Task: estimate the r2SCAN+rVV10 with HSE06 band edges result for tetragonal HfO₂ (100) grown on monoclinic NdNbO₄ (010) (remark: 4f levels left out).
Answer: valence offset (film less substrate) 1.13 eV and conduction offset (film less substrate) 2.25 eV

Q: What does HSE06 + SOC give for holes in half-Heusler ScPdBi (space group F-43m)?
A: The Seebeck coefficient at 900 K (doping 1e+18 per cm³) is 8 μV/K, the Seebeck coefficient at 900 K (doping 1e+19 per cm³) is 39 μV/K, the Seebeck coefficient at 900 K (doping 1e+20 per cm³) is 151 μV/K and the Seebeck coefficient at 900 K (doping 1e+21 per cm³) is 63 μV/K.

Q: What does r2SCAN meta-GGA give for CuAgAuZn (space group I4̄m2)?
A: The interband ε2 (3 eV) is 6.0 and the interband ε2 (5 eV) is 4.4.

Q: What does r2SCAN with spin-orbit coupling in second variation give for D019 Fe₃Ga?
A: The orbital moment of the most magnetic atom in r2SCAN is 0.048 μB.

Task: estimate the Meep, on r2SCAN result for TiNb₂C₂ (space group C2/c).
Answer: wire-grid extinction ratio at 365 nm 30.7 dB and wire-grid transmittance at 365 nm 65 %

Q: What does r2SCAN + SOC give for holes in Na₂GeTeO₆ (space group P3̄1c) (remark: The holes are so heavy that they may hop rather than move in bands, which the calculation assumes)?
A: The Seebeck coefficient at 600 K (doping 1e+18 per cm³) is 923 μV/K, the Seebeck coefficient at 600 K (doping 1e+19 per cm³) is 725 μV/K, the Seebeck coefficient at 600 K (doping 1e+20 per cm³) is 526 μV/K and the Seebeck coefficient at 600 K (doping 1e+21 per cm³) is 328 μV/K.

Task: estimate the r2SCAN+rVV10 result for Rb₂KNpSe₄ (space group P2/m).
Answer: energy above hull 78 meV/atom, cohesive energy 3.70 eV/atom, density 4.77 g/cm³ and formation energy with spin-orbit coupling -1.424 eV/atom

Q: What does r2SCAN+rVV10 give for NbGa15Bi8P8 (space group C2)?
A: The density is 6.29 g/cm³, the energy above competing phases is 157 meV/atom and the cohesive energy is 3.30 eV/atom.

Q: What does HSE06+D3(BJ) give for a neutral Al interstitial in Al2Se3 (space group P3m1) (45-atom cell, Se-rich) (remark: doubtful: it includes the strain energy of another functional's geometry)?
A: The formation energy is 4.3 eV.

Task: estimate the HSE06 hybrid DFT result for Sc₃W₂Se (space group Immm).
Answer: volume 20 Å³/atom

Q: What does r2SCAN meta-GGA give for a-Ba₂Nb₂O₇/4H-SiC (remark: a learned potential made the glass)?
A: The insulator density is 4.59 g/cm³ and the insulator's optical permittivity is 3.34.

Q: What does r2SCAN+rVV10 and r2SCAN give for BaGa₂As₂ (space group P2₁/c)?
A: The hole Frohlich coupling is 0.702, the hole polaron binding is 14 meV, the hole polaron mass is 0.56 m_e and the mean longitudinal polar phonon is 20 meV.

Task: estimate the HISS result for Cd5Se2Te3 (space group Imm2).
Answer: calculated band gap 1.6 eV
When CdSe0.4Te0.6 (alloy) is measured, the band gap is 1.32 eV (minimum of gap versus composition).

Q: What does r2SCAN meta-GGA give for CaPt₅Sb₂ (space group Immm)?
A: The colour CIELAB (L*) is 79, the colour CIELAB (a*) is -2, the colour CIELAB (b*) is 9 and the colour CIELAB (C*) is 9.

Task: estimate the SOGGA11 result for CsIrSe2 (space group P63/mmc).
Answer: bulk modulus 42 GPa

Task: estimate the r2SCAN meta-GGA result for Sc3FeAu2 (space group P4/mmm).
Answer: electrons per atom (filled shells, Sc 3d) 1.9, band centre from the Fermi level (filled shells, Sc 3d) -1.98 eV, electrons per atom (filled shells, Fe 3d) 6.8, band centre from the Fermi level (filled shells, Fe 3d) -1.91 eV, electrons per atom (filled shells, Au 5d) 9.6 and band centre from the Fermi level (filled shells, Au 5d) -5.24 eV

Task: estimate the r2SCAN meta-GGA result for ScCo2RuB (space group P4/mmm).
Answer: mean Bader basin volume (Sc) 10.0 Å³, mean Bader basin volume (Co) 13.2 Å³, mean Bader basin volume (Ru) 17.9 Å³ and mean Bader basin volume (B) 7.4 Å³

Q: What does r2SCAN meta-GGA give for Sr₂Ir₂Ga₃ (space group C2/m)?
A: The interband ε2 (0.5 eV) is 60, the interband ε2 (0.75 eV) is 38, the interband ε2 (1 eV) is 31, the interband ε2 (1.25 eV) is 26, the interband ε2 (1.5 eV) is 21 and the interband ε2 (2 eV) is 12.

Task: estimate the r2SCAN meta-GGA result for Mg2CoRuSb2 (space group Ibam).
Answer: log moment slope with log volume 2.34 and hydrostatic bulk modulus 88.8 GPa

Task: estimate the r2SCAN with HSE06 band edges result for the ZrNi₃–F-terminated diamond (100) interface (remark: this method failed its lab check).
Answer: electron barrier 1.12 eV and hole barrier 4.17 eV

Task: estimate the r2SCAN+rVV10 result for cubic ZnS (110) on cubic AgCl (110), lattice match 3.
Answer: work of separation 1.05 J/m², shortest distance across 2.38 Å and interface dipole -0.111 eV

Task: estimate the DFT (PBEsol) result for scheelite strontium tungsten oxide (ε_[110] = -3%, uniaxial).
Answer: energy relative to the unstrained cell 4.438 meV/atom and uniaxial stress, positive in tension -3.110 GPa

Q: What does r2SCAN meta-GGA give for the Si 2p core level of NiPdSi2 (space group P21/m) (reference: silicon, in space group 227)?
A: The binding energy from the Fermi level is 99.47 eV, the binding energy shift is 0.68 eV, the initial state part of the shift is 1.12 eV and the screening part of the shift is -0.44 eV.

Task: estimate the r2SCAN meta-GGA result for Rh₅Ir (space group P4/mmm).
Answer: interband ε2 (3 eV) 16 and interband ε2 (5 eV) 3.9